formula & space group & case & theory & result \\
\hline
As$_{2}$S$_{1.875}$Se$_{1.125}$ & P2$_{1}$/c & random alloy & DFT-HSE06 & energy gap to the conduction band edge at the Γ point 2.41 eV; band gap from the valence band maximum to the conduction band edge near k = (0.23, 0.31, −0.28) 2.45 eV \\
ZnSn$_{x}$Si$_{1-x}$P$_{2}$ (x = 0.25) & I$\bar{4}$2d & random alloy & DFT-HSE06 & band gap from the valence band maximum to the conduction band edge near k = (0.07, 0, 1) 2.01 eV \\
CuAl0.233Sc0.767O2 & R-3m & random alloy & DFT-HSE06 & band gap from the valence band maximum to the conduction band edge near k = (0.46, 0, 1.02) 3.60 eV; energy gap to the conduction band edge at the Γ point 3.82 eV; band gap from the valence band maximum to the conduction band edge near k = (0.42, 0.13, 0.89) 3.84 eV \\